Calculated properties

| Formula | Method | Remark | Calculated Tauc gap [eV] | Refractive index at 633 nm |
|---|---|---|---|---|
| amorphous silicon yttrium oxynitride (Y/(Si+Y) = 0.14, N/(N+O) = 0.56) | r²SCAN with HSE06's shift | a learned potential made the glass | 4.757 | 1.877 |